Simulation summary

Compound	Symmetry	Functional	Lowest zone-center optical phonon frequency (negative if imaginary) [cm-1]	Lattice thermal conductivity at 300 K, averaged over x, y and z [W m⁻¹ K⁻¹]	κ_lat ⊥ c at 300 K [W m⁻¹ K⁻¹]	c-axis lattice thermal conductivity at 300 K [W m⁻¹ K⁻¹]	Lattice thermal conductivity (κ_xx + κ_yy + κ_zz)/3 at 300 K with one isotope per element [W m⁻¹ K⁻¹]
Cu3TaS3Se	R3m	PET-MAD-S 1.6 (machine-learned potential)	73.08	4.411	4.250	4.731	4.441